r2SCAN run on V2MnNiIr2Al2 (P-4m2, no. 115) finished: formation energy = -0.59 eV/atom